1. CaAl4Ti5N10 (P3m1): r²SCAN total magnetic moment 0.00 μB per formula unit
2. Rb3PuSb2Te6 (C2/m): r²SCAN+rVV10 total magnetic moment 0.00 μB per formula unit
3. RbNiSbF6 (P3): r²SCAN total magnetic moment 2.00 μB per formula unit
4. RbAuTe (P2_13): r²SCAN+rVV10 total magnetic moment 0.00 μB per formula unit
5. CoNi5 (Cmmm): r²SCAN total magnetic moment 5.61 μB per formula unit
6. IrO2 (P4_2/mnm): SCAN (remark: in its own antiferromagnetic order) total magnetic moment 0.00 μB per formula unit
7. Sc2GaB2 (P4/mbm): r²SCAN total magnetic moment 0.00 μB per formula unit
8. Mn2FeHf3Sb6 (P-31m): AM05 (remark: another spin order may be lower) total magnetic moment 10.50 μB per formula unit
9. Mn24GeSi7O32F16 (Cm): r²SCAN+U total magnetic moment 0.00 μB per formula unit
10. YHf3Sb2 (P4/nmm): r²SCAN total magnetic moment 0.00 μB per formula unit
11. ScW4B (Cmcm): r²SCAN (remark: the magnetic order is undecided) total magnetic moment 0.64 μB per formula unit
12. LaPt2B2C (I4/mmm): r²SCAN total magnetic moment 0.00 μB per formula unit
13. PbVS2 (P6_3/mmc): r²SCAN total magnetic moment 0.00 μB per formula unit
14. LiCu5Si2 (Amm2): r²SCAN total magnetic moment 0.00 μB per formula unit
15. Si2H6S (P4_2nm): r²SCAN+rVV10 total magnetic moment 0.00 μB per formula unit
16. IrSi3 (P6_3mc): PBE0 total magnetic moment 0.00 μB per formula unit
17. FeNi2S4 (C2/m): WC (remark: another spin order may be lower) total magnetic moment 2.14 μB per formula unit
18. CoCrF6 (R-3): SCAN total magnetic moment 1.00 μB per formula unit
19. InRhI6 (R-3): r²SCAN+rVV10 total magnetic moment 0.00 μB per formula unit
20. Li2ScZn4 (I4/mmm): r²SCAN total magnetic moment 0.00 μB per formula unit
21. Li6VCr2F18 (P-3m1): r²SCAN (remark: another spin order may be lower) total magnetic moment 5.00 μB per formula unit
22. Y2SiO4Se (Pbcm): HSE06 total magnetic moment 0.00 μB per formula unit
23. La9Ni2In3 (P-3m1): r²SCAN total magnetic moment 0.00 μB per formula unit
24. CN (Pnnm): r²SCAN total magnetic moment 0.00 μB per formula unit